Calculated properties

At the DFT (r2SCAN) level, Sc$_7$Pt$_3$ [P6$_3$mc] shows a volume of the conventional unit cell (20 atoms) of 432.4 Å³ and a volume per atom of 21.62 Å³.
According to DFT (r2SCAN), MgO (magnesia) [R$\bar{3}$m] has a volume of the unit cell (hexagonal axes, Z = 24) of 449.8 Å³ and a volume per atom of 9.370 Å³.
According to r2SCAN+rVV10, NbPt$_2$S$_3$Te$_3$ [Cm] has a unit-cell volume of 431.7 Å³, a number of atoms in the cell of 18 and a volume per atom of 23.98 Å³.
According to EAM (force field), TiMo$_3$ [Fm$\bar{3}$m] has a unit cell volume (16 atoms) of 256.7 Å³.
At the DFT (r2SCAN) level, Sm$_2$MgGe$_2$ [Cmmm] shows a conventional cell volume (Z = 4) of 472.6 Å³.
According to DFT (r2SCAN), Hf7Ge3O20 [C2/c] has a cell volume (Z = 4) of 1283 Å³.
At the DFT (r2SCAN) level, TiGeO$_4$ [Cmmm] shows a conventional cell volume (12 atoms) of 118.6 Å³.
According to HSE06+D3(BJ), Lu2PbF2 [R-3m] has a volume of the conventional unit cell (hexagonal axes, Z = 3) of 291.4 Å³ and a volume per atom of 19.42 Å³.
At the r2SCAN+rVV10 level, SrCd$_2$As$_2$ [P$\bar{3}$m1] shows a unit cell volume of 127.2 Å³ and a number of formula units Z of 1.
According to DFT (r2SCAN), ZrTa$_5$C$_6$ [P$\bar{3}$m1] has a cell volume (12 atoms) of 136.7 Å³.
At the DFT-PBE level, FeAs$_2$ (iron diarsenide) [Pnnm] shows a unit-cell volume (6 atoms) of 91.68 Å³.
According to DFT (r2SCAN), Rb2LiAlH6 [P-3m1] has a unit-cell volume of 145.4 Å³ and a number of atoms in the cell of 10.
According to hybrid DFT (HSE06), Ga2Ti2O7 [P21/c] has a unit cell volume (22 atoms) of 279.3 Å³.
At the DFT-PBEsol level, Cs2Sb2OTe3 [P1] shows a conventional cell volume of 304.9 Å³, a number of atoms in the cell of 8 and a volume per atom of 38.11 Å³.
According to DFT (r2SCAN), CsNdCdTe$_3$ [Cmcm] has a unit cell volume (Z = 4) of 957.6 Å³.
According to DFT (r2SCAN), Sr2DyBiO6 [R-3] has a unit cell volume (hexagonal axes, 30 atoms) of 448.5 Å³ and a volume per atom of 14.95 Å³.
At the DFT-PBE level, Sr$_2$ZnN$_2$ [I4/mmm] shows a cell volume V of 193.1 Å³ and a number of atoms in the cell of 10.
At the DFT (r2SCAN) level, MnPd$_4$CuNi$_3$ [Fmm2] shows a cell volume V of 471.4 Å³ and a number of formula units Z of 4.
According to MACE-MPA-0 (machine-learned potential), Cs4Ag2CuAuTe4 [Imm2] has a unit-cell volume of 908.0 Å³ and a number of formula units Z of 2.
According to DFT-PBEsol, Ti5In4Ga [P4/mmm] has a unit cell volume (10 atoms) of 177.6 Å³ and a volume per atom of 17.76 Å³.
According to DFT (LDA), CoCu$_2$ [Fm$\bar{3}$m] has a unit-cell volume of 152.8 Å³ and a number of atoms in the cell of 12.
According to DFT-PBEsol, Sc2Ga2AlN5 [R3m] has a cell volume V (hexagonal axes) of 369.5 Å³ and a number of formula units Z of 3.
According to MACE-MPA-0 (machine-learned potential), Ce$_3$HfO$_8$ [P4/mmm] has a volume of the conventional unit cell of 154.5 Å³, a number of atoms in the cell of 12 and a volume per atom of 12.87 Å³.
At the DFT-PBEsol level, tetragonal Co2Ge2Sm [I4/mmm, No. 139] shows a volume of the conventional unit cell (Z = 2) of 158.7 Å³ and a volume per atom of 15.87 Å³.
According to r2SCAN+rVV10, LaI2Cl [P21/m] has a unit cell volume (Z = 2) of 273.0 Å³.
At the DFT (r2SCAN) level, CrZn$_{15}$Ge$_{16}$P$_{32}$ [I$\bar{4}$] shows a conventional cell volume of 2554 Å³ and a number of atoms in the cell of 128.
At the r2SCAN+U level, CrV$_3$O$_7$ [P$\bar{1}$] shows a cell volume V of 221.8 Å³ and a number of formula units Z of 2.
At the hybrid DFT (HSE06) level, Pt$_3$Ni$_2$Au [P4/mmm] (remark: doubtful) shows a volume of the unit cell of 86.93 Å³ and a number of atoms in the cell of 6.
According to PET-MAD-S 1.6+D3(BJ) (machine-learned potential), ZrMo$_2$O$_8$ (zirconium molybdate) [C2/m] has a unit-cell volume (22 atoms) of 321.3 Å³.
At the PET-OMAD-S (machine-learned potential) level, HfSnS$_4$ [I$\bar{4}$m2] shows a volume of the unit cell (12 atoms) of 303.9 Å³.
At the DFT (r2SCAN) level, Rb$_2$AgAlI$_6$ [Fm$\bar{3}$m] shows a unit-cell volume (Z = 4) of 1555 Å³.
At the hybrid DFT (HSE06) level, VCrNi$_8$ [P4/m] shows a cell volume (Z = 1) of 105.9 Å³.